Calculated properties

According to r2SCAN+U, MnSi2B2O8 [P21/c] has a cell volume of 527.8 Å³ and a number of formula units Z of 4.
At the GGA-PBEsol level, ordered Zn$_{0.5}$Cd$_{0.5}$S$_{0.5}$Se$_{0.25}$Te$_{0.25}$ [Aem2] shows a cell volume (32 atoms) of 791.9 Å³.
According to HSE12s, Ba5In [P4/mmm] has a cell volume (Z = 1) of 349.2 Å³.
According to PET-OMAD-S+D3(BJ) (machine-learned potential), ScSeCl [Pmmn] has a cell volume of 136.9 Å³, a number of atoms in the cell of 6 and a volume per atom of 22.81 Å³.
At the r2SCAN meta-GGA level, Zr$_{2}$Fe$_{3}$Ga [P6$_{3}$/mmc] shows a cell volume of 182.2 Å³, a number of formula units Z of 2 and a volume per atom of 15.18 Å³.
At the r2SCAN meta-GGA level, Ti4Cr [I4/m] shows a cell volume (Z = 2) of 159.9 Å³ and a volume per atom of 15.99 Å³.
According to r2SCAN meta-GGA, Dy3Au3Bi4 [I-43d] has a cell volume (40 atoms) of 1025 Å³ and a volume per atom of 25.63 Å³.
At the HSE06 hybrid DFT level, Zr$_{3}$Pd$_{4}$As$_{4}$ [I$\bar{4}$2m] shows a cell volume of 441.2 Å³ and a number of formula units Z of 2.
At the GGA-PBEsol level, AgCd2GaS4 [Pmn21] shows a cell volume of 365.0 Å³, a number of formula units Z of 2 and a volume per atom of 22.81 Å³.
At the GGA-PBE level, Y$_{2}$Cr$_{2}$C$_{3}$ [C2/m] shows a cell volume of 188.7 Å³ and a number of atoms in the cell of 14.
According to r2SCAN meta-GGA, Al$_{4}$Zr$_{3}$C$_{6}$ [R$\bar{3}$m] has a cell volume (hexagonal axes) of 475.2 Å³, a number of atoms in the cell of 39 and a volume per atom of 12.18 Å³.
At the r2SCAN+rVV10 level, Ga$_{2}$ZrBr$_{4}$Cl$_{2}$ [C2/m] shows a cell volume (Z = 2) of 541.4 Å³ and a volume per atom of 30.08 Å³.
At the HSE06 hybrid DFT level, Fr$_{2}$Tl$_{3}$I$_{5}$ [C2/m] shows a cell volume of 1055 Å³ and a number of atoms in the cell of 20.
At the GGA-PBEsol level, MnIrCoSn [F$\bar{4}$3m] shows a cell volume (Z = 4) of 227.8 Å³.
At the GGA-PBEsol level, Ba$_{2}$RuN$_{2}$ [I4/mmm] shows a cell volume (Z = 2) of 217.9 Å³.
At the GFN1-xTB (tight binding) level, C$_{7}$Sn [Cm] (remark: doubtful: it relaxed to a cell whose proportions differ from the given one's by over 8%) shows a cell volume (Z = 2) of 145.1 Å³.
According to GGA-PBEsol, Na$_{2}$Cu$_{2}$ZrS$_{4}$ [C2/m] has a cell volume of 323.1 Å³, a number of formula units Z of 2 and a volume per atom of 17.95 Å³.
At the GGA-PBEsol level, Sr$_{3}$HfTi$_{2}$O$_{9}$ [P4/mmm] shows a cell volume (Z = 1) of 187.7 Å³.
At the GGA-PBEsol level, GeScBiTe$_{4}$ [Cccm] shows a cell volume (28 atoms) of 850.6 Å³.
At the r2SCAN+U+rVV10 level, K$_{3}$Fe$_{4}$Cl$_{12}$ [P1] shows a cell volume of 450.3 Å³, a number of formula units Z of 1 and a volume per atom of 23.70 Å³.
At the r2SCAN meta-GGA level, KTaWO$_{6}$ [Ima2] shows a cell volume of 565.2 Å³ and a number of atoms in the cell of 36.
According to r2SCAN meta-GGA, β-palladium hydride has a cell volume of 69.44 Å³, a number of formula units Z of 4 and a volume per atom of 8.680 Å³.
At the r2SCAN meta-GGA level, Cu2TlGa5 [P4/nmm] shows a cell volume of 294.2 Å³ and a number of formula units Z of 2.
At the r2SCAN+U level, CoTcCl$_{6}$ [P4/n] shows a cell volume of 474.1 Å³ and a number of formula units Z of 2.
According to r2SCAN meta-GGA, In2AlPAs2 [Pm] has a cell volume (Z = 2) of 307.1 Å³.
According to r2SCAN meta-GGA, Ba2Mg(BO3)2 [R-3m] has a cell volume (hexagonal axes) of 410.8 Å³ and a number of atoms in the cell of 33.
According to r2SCAN+rVV10, LiMnScSe3 [P6322] has a cell volume (12 atoms) of 240.4 Å³.
According to optB88-vdW, YRhBC [P4/nmm] has a cell volume (Z = 2) of 106.7 Å³.
At the SevenNet-l3i5 (machine-learned potential) level, Cu (copper) [Cmcm] shows a cell volume (4 atoms) of 49.65 Å³.
According to CHGNet 0.3.0 (machine-learned potential), cubic perovskite calcium hafnate [Pm$\bar{3}$m] has a cell volume of 69.03 Å³, a number of atoms in the cell of 5 and a volume per atom of 13.81 Å³.
According to r2SCAN meta-GGA, RuW$_{2}$O$_{6}$ [P4$_{2}$/mnm] has a cell volume (Z = 2) of 196.2 Å³.
At the PET-OMAD-S (machine-learned potential) level, ScCu2Al [Fm-3m] shows a cell volume of 230.0 Å³, a number of atoms in the cell of 16 and a volume per atom of 14.37 Å³.